Simulation summary

Fe2PtPdNi2 [P4/mmm] by hybrid DFT (HSE06) (remark: doubtful: it relaxed to a cell whose proportions differ from the given one's by over 8%) → calculated band gap 0.0 eV